When Ag8CrCu8Ge7Hg8S32 (I-4) is calculated with DFT (r2SCAN), the formation energy per atom is -0.34 eV per atom.
When an O vacancy in β-O2Te (Pbca) (Wyckoff 8c, x = 0.21, y = 0.08, z = 0.67) is calculated with r2SCAN+rVV10 with HSE06 band edges (remark: further charges may be stable), the (2+/0) CTL above the VBM is 1.53 eV and the (2+/0) CTL below the CBM is 1.76 eV.
When Fm-3m Al(110) on P213 ZrOS(110) is calculated with r2SCAN+rVV10 with HSE06 band edges (remark: this method failed a lab check: a barrier's change between two metals on one substrate), the n-SBH is 0.772 eV and the p-SBH is 2.71 eV.
When intermetallic ZrSn (Pnma) is calculated with DFT (r2SCAN), the small-sphere absorption in water over the 400–700 nm range is 15 μm²/μm³ and the small-sphere absorption in water over the 700–1350 nm range is 5.7 μm²/μm³.
When bismuth platinum oxide (Bi2PtO6) (P42/mnm) is calculated with r2SCAN+rVV10, the average volume per atom is 13.7 Å³ per atom.
When calcium iron rhenium oxide (Ca3Fe2Re2O12) (P1) is calculated with r2SCAN+U, the average volume per atom is 11.9 Å³ per atom.
We ran DFT (r2SCAN) on scandium phosphide (ScP5) (P21/m) and found that its electron DOS effective mass is 0.70 m_0, its effective DOS Nc (T = 300 K) is 1.5e+19 cm^-3, its ΔE to next CB is 0.50 eV, its mh* is 0.80 m_0, its m*_DOS,h is 0.76 m_0 and its effective density of states in the valence band at 300 K is 1.7e+19 cm^-3.
We ran vdW-DF2 on barium magnesium platinum oxide (BaMgPtO3) (C2/m) and found that its formation energy per atom is -2.11 eV per atom.
We ran DFT (r2SCAN) on Nb4VCrC2N4 (Cm) (-3% biaxial strain in the (100) plane) and found that its average volume per atom is 9.8 Å³ per atom.
When Mg2MoO7Se (P21) is calculated with DFT (r2SCAN), the Raman shift Δν̃ of the most intense peak is 963 1/cm, the percent of the area under the Raman spectrum due to the strongest band is 20, the absolute Raman efficiency of the dominant peak is 130 ×10⁻⁹ per cm per sr, the sum of the scattering efficiencies of all Raman lines is 660 ×10⁻⁹ per cm per sr and the average electronic dielectric constant is 3.06.
When Ga2GeO5 (Pnnm) is calculated with DFT (r2SCAN), the slope of Eg versus pressure is 36.2 meV/GPa, the calculated slope of Eg versus the natural logarithm of volume is -4.83 eV, the calculated dE_g^dir/d ln V is -4.83 eV and the bulk modulus B is 133 GPa.
When intermetallic Y11Mg9Ni4 (Cmmm) is calculated with DFT (r2SCAN), the average volume per atom is 24.5 Å³ per atom.
When Hf7TiO16 (P1) is calculated with DFT (r2SCAN), the energy above the ground-state hull is 38 meV atom⁻¹, the cohesive energy per atom is 7.65 eV per atom, the theoretical density is 9.78 g/cc, the E_form (SOC) is -3.700 eV per atom and the E_coh (SOC) is 7.54 eV per atom.
When intermetallic CrRh4CuAl2 (P4/mmm) is calculated with DFT (r2SCAN), the Cr 3d electron count per atom (filled states) is 4.8, the DOS-weighted average of E − EF over occupied Cr 3d states is -2.35 eV, the Rh 4d electron count per atom (filled states) is 8.4, the DOS-weighted average of E − EF over occupied Rh 4d states is -2.88 eV, the Cu 3d electron count per atom (filled states) is 9.7 and the DOS-weighted average of E − EF over occupied Cu 3d states is -2.34 eV.
We ran DFT (r2SCAN) on scandium iridium silicide (Sc3Ir4Si4) (Immm) (remark: metallic, and in good metals electrons carry most of the heat) and found that its K/μ is 2.07, its longitudinal elastic wave velocity (vl) is 5.73 km s⁻¹, its shear wave velocity is 3.10 km s⁻¹, its average acoustic velocity is 3.46 km s⁻¹, its Debye temperature is 412 K and its glass limit of κ_lat is 1.1 W/(m·K).
We ran AMSET without the carriers' screening of phonons (r2SCAN's bands fitted to HSE06's, with spin-orbit coupling) on SSe5 (C2/c) (temperature: 600, bands: hse06, carriers: electrons, doping: 19) and found that its thermoelectric power from AMSET for 10¹⁹ electrons/cm³ at 600 K is -443 uV/K, its maximum n-type power factor at 600 K (AMSET) is 29.9 μW/(cm K²), its (S²σ)_max along the best-performing axis (n-type, T = 600 K, AMSET) is 76.6 μW/(cm K²), its ratio of the maximum n-type power factor along the best axis to the worst-axis power factor at the same carrier concentration (AMSET, 600 K) is 18.3 and its peak n-type ZT at 600 K with an assumed lattice thermal conductivity is 1.13.
We ran r2SCAN+rVV10 on Sb2SiTe4 (R-3m) and found that its bulk modulus K is 34 GPa.
When hexagonal Ru(10-11)/L10 MnPt(101), lattice match 2 is calculated with r2SCAN+rVV10, the work of separation is 4.36 J/m2, the shortest interatomic distance across the interface is 2.50 Å and the Φ(Ru) − Φ(MnPt) is 0.0533 eV.
We ran r2SCAN + spin-orbit coupling on electrons in LaNbO4 (P2/c) and found that its absolute Seebeck coefficient S(T = 600 K) at doping level N = 1e+18 cm⁻³ is -736 uV/K, its absolute Seebeck coefficient S(T = 600 K) at doping level N = 1e+19 cm⁻³ is -538 uV/K, its absolute Seebeck coefficient S(T = 600 K) at doping level N = 1e+20 cm⁻³ is -341 uV/K and its absolute Seebeck coefficient S(T = 600 K) at doping level N = 1e+21 cm⁻³ is -160 uV/K.
When a dilute Bi solute in rhombohedral B2Mo is calculated with DFT (r2SCAN) (remark: it replaces Mo), the ΔH_sol at saturation is 6.79 eV and the relaxation volume ΔV_rel is 12.1 Å³ per solute atom.
When strontium magnesium aluminum nitride (SrMg2Al2N4) (Cm) is calculated with DFT (r2SCAN), the energy above the ground-state hull is 14 meV atom⁻¹, the cohesive energy per atom is 4.76 eV per atom and the theoretical density is 3.69 g/cc.
When yttrium bismuth selenide (YBiSe3) (P21/m) is calculated with r2SCAN+rVV10, the bulk modulus K is 34 GPa.
We ran DFT (r2SCAN) on Al7As2P5 (R3m) and found that its theoretical density is 2.762 g/cc, its average nearest-neighbor distance is 2.385 Å, its length of lattice vector a is 3.914 Å, its unit-cell edge length c is 67.11 Å and its average of the 4 shortest interatomic distances from the Al site is 2.397 Å.
We ran r2SCAN+rVV10 on C7H5ClN2O2 (P-1) and found that its elastic tensor component C44 is 4.8 GPa, its elastic tensor component C55 is 9.3 GPa, its elastic tensor component C66 is 10.6 GPa, its elastic tensor component C14 is 0.1 GPa, its elastic tensor component C15 is -2.1 GPa and its elastic tensor component C16 is -10.2 GPa.